Simulation summary

Q: What does r2SCAN+rVV10 shifted to the HSE06 gap give for Cs2Cu2ZrTe4 (C222, no. 21)?
A: The computed absorption onset energy minus bandgap is 0.43 eV, the direct-transition absorption onset at α = 10 × 10⁴ cm⁻¹ is 2.79 eV, the α_dir(589 nm) is 0.00 per μm and the ideal solar conversion efficiency of a 0.5 micron thick PV cell without phonon-assisted absorption is 12.2 %.

Q: What does r2SCAN give for the (110) surface of Co (Fm-3m) (ending in Co over Co)?
A: The scalar surface stress ½ Tr f (positive if tensile) is 1.5 N/m.

Task: estimate the r2SCAN+rVV10 with HSE06 band edges result for Pm-3m ScPt3(100) on Fm-3m CaS(100) (remark: this method failed a lab check: a barrier's change between two metals on one substrate).
Answer: Schottky barrier height for electrons 1.36 eV and Schottky barrier height for holes 2.04 eV

Q: What does r2SCAN with spin–orbit coupling give for electron transport in ZnInAlSe4 (I-4, no. 82)?
A: The thermoelectric power (TEP) at 300 K with doping of 1e+18 per cubic centimetre is -284 μV K⁻¹, the thermoelectric power (TEP) at 300 K with doping of 1e+19 per cubic centimetre is -115 μV K⁻¹ and the thermoelectric power (TEP) at 300 K with doping of 1e+20 per cubic centimetre is -33 μV K⁻¹.

Task: estimate the r2SCAN+rVV10 result for the (1 1 0) surface plane of Ba2MgGe2O7 (P-42_1m, no. 113).
Answer: γ_surf 1.19 J m⁻²

Q: What does r2SCAN and HSE06 give for SrCuSi4O10 (P4/ncc)?
A: The max. polar LO freq. is 1294 cm-1.

Task: estimate the r2SCAN result for Hf3NiIr2Zn2Al (Amm2).
Answer: mean Bader effective charge QB of Hf 1.69 e, mean Bader effective charge QB of Ni -1.63 e, mean Bader effective charge QB of Ir -2.33 e, mean Bader effective charge QB of Zn -0.15 e and mean Bader effective charge QB of Al 1.52 e

Task: estimate the r2SCAN result for TiPt2Ga (P6_3/mmc, no. 194).
Answer: unit cell dimension a 4.210 Å, c-axis length 8.335 Å, density ρ 13.18 g/cc and mean NN distance 2.600 Å